Q: What does r2SCAN give for SrZnV2O7 (P21/c)?
A: The rms atomic displacement of strontium per Cartesian direction at 298 K is 0.089 Å, the rms atomic displacement of zinc per Cartesian direction at 298 K is 0.091 Å, the rms atomic displacement of vanadium per Cartesian direction at 298 K is 0.077 Å and the rms atomic displacement of oxygen per Cartesian direction at 298 K is 0.107 Å.

Task: estimate the HSE06 result for tetragonal Al2Pt5Y (I4/mmm).
Answer: lowest zone-center optical phonon frequency (negative if imaginary) 74.96 cm^-1

Q: What does r2SCAN+rVV10 give for Fm-3m CaSe(100) on P21/c ZrO2(111)?
A: The work of separation (WoS) is 0.769 J m-2, the minimum atom–atom distance between film and substrate is 2.24 Å and the interface dipole potential is -0.310 eV.

Q: What does r2SCAN give for trigonal CaSiTeO6 (P-31c)?
A: The K0 is 130 GPa.

Task: estimate the HSE06 result for Ru3Co2 (I4/mmm) (+1.2% uniaxial strain along [001]) (remark: doubtful).
Answer: total magnetic moment per atom 1.18 μB/atom

Q: What does r2SCAN give for rhombohedral AlGaO3 (R32)?
A: The hole polaron binding energy (Fröhlich model) is 394 meV and the electron Fröhlich polaron binding energy is 131 meV.

Q: What does HSE06 give for triclinic C20H10La2O18 (P-1)?
A: The computed smallest direct band-gap energy Eg,dir is 3.82 eV and the computed band gap with SOC is 3.82 eV.

Task: estimate the r2SCAN with HSE06 band edges result for boron phosphide (001) contacted by zirconium digermanide (remark: this method failed a lab check: a barrier's change between two contacts on one III–V crystal; this method failed a lab check: a barrier's change between two nitrides or other such compounds on Si or Ge).
Answer: Schottky barrier Φn 1.39 eV and Schottky barrier Φp 0.56 eV

Task: estimate the r2SCAN result for tetragonal InHgLiF6 (P42nm).
Answer: atomic volume 13.7 Å^3/atom

Task: estimate the r2SCAN+U and HSE06 result for TaNbVO6 (P-31c).
Answer: low-frequency dielectric constant 171.0

Q: What does AM05 give for cubic Fe3Ge (Pm-3n) (remark: doubtful: it includes the strain energy of another functional's geometry)?
A: The ΔHf is -0.12 eV per atom.

Task: estimate the r2SCAN+U result for monoclinic chromium(II) pyrophosphate (Cr2P2O7) (C2/m).
Answer: energy above the convex hull 45 meV per atom and density 3.58 g cm⁻³